| Formula | Symmetry | Method | Remark | Total magnetic moment [μB per formula unit] |
|---|---|---|---|---|
| Nb6Sc5MnO24 | P-1, No. 2 | r²SCAN | - | 0.00 |
| NbZrB4 | P6/mmm, No. 191 | r²SCAN | - | 0.00 |
| Ti2MoCo | P4/mmm | r²SCAN | - | 0.00 |
| Fe4YLa3O12 | Pm, No. 6 | r2SCAN+U | - | 0.00 |
| kesterite-type SnMgCu2Se4 | - | r2SCANh | - | 0.00 |
| CrLa2MgO6 | R-3, No. 148 | HSE12s | another spin order may be lower | 2.0 |
| Cr4La3BaO12 | Pm, No. 6 | PBE+U | - | 0.02 |
| Al2Ta6O11 | P-3m1 | r²SCAN | - | 0.00 |
| Nb2C | Fd-3m, No. 227 | r²SCAN | - | 0.00 |
| Co3PdN | Pm-3m | LDA | - | 5.10 |
| VW3S7Se | P3m1 | revTPSS | another spin order may be lower | 0.8 |
| LaNi3Si2 | Imma | PBE | - | 0.00 |